Calculated properties

PdSn [P6<sub>3</sub>/mmc]
functional: r2SCAN
unit cell volume (Z = 2): 80.48 Å³

MgInSc2Ni [Cmcm]
functional: MACE-MPA-0 (machine-learned potential)
unit-cell volume: 401.3 Å³
number of formula units Z: 4

alpha-CuV2O6 [P-1]
functional: r2SCAN+U+rVV10
volume of the unit cell: 96.39 Å³
number of atoms in the cell: 9
volume per atom: 10.71 Å³

Mn<sub>2</sub>ZnAs<sub>2</sub> [P-3m1]
functional: SCAN
unit cell volume (5 atoms): 91.70 Å³

MnIrO<sub>4</sub> [I4<sub>1</sub>md]
functional: r2SCAN+U
unit cell volume: 243.4 Å³
number of formula units Z: 4
volume per atom: 10.14 Å³

CaSrSTe [R3m]
functional: r2SCAN+rVV10
conventional cell volume (hexagonal axes): 353.3 Å³
number of formula units Z: 3

WNi<sub>3</sub>Mg<sub>2</sub> [P4/mmm]
functional: optB88-vdW
conventional cell volume (6 atoms): 81.73 Å³
volume per atom: 13.62 Å³

PbBiO(AsO<sub>4</sub>) [C2/m]
functional: r2SCAN
unit cell volume: 482.6 Å³
number of atoms in the cell: 32

HfSnSe2Te2 [Pm]
functional: PBE+D3(BJ)
unit cell volume: 170.9 Å³
number of formula units Z: 1

Y<sub>5</sub>Ni<sub>2</sub>Au [I4/mcm]
functional: r2SCAN
cell volume V: 753.3 Å³
number of atoms in the cell: 32

Na<sub>2</sub>Zr<sub>2</sub>MnF<sub>14</sub> [C2/m]
functional: PBE+U
cell volume (Z = 2): 585.6 Å³
volume per atom: 15.41 Å³

Sc2GeN [P63/mmc]
functional: OFR2
volume of the unit cell (Z = 2): 121.0 Å³
volume per atom: 15.13 Å³

ZnSCl2 [C2]
functional: r2SCAN
volume of the conventional unit cell: 1956 Å³
number of atoms in the cell: 64

Hf<sub>2</sub>Au<sub>2</sub>CuZnAl<sub>2</sub> [P-4m2]
functional: PBEsol
unit-cell volume (Z = 1): 131.7 Å³

Ag<sub>16</sub>Cu<sub>8</sub>P<sub>8</sub>SeS<sub>31</sub> [P1]
functional: r2SCANh
cell volume: 1282 Å³
number of atoms in the cell: 64

CdZn2Se3 [Imm2]
functional: Stillinger-Weber (force field)
unit cell volume (Z = 2): 291.8 Å³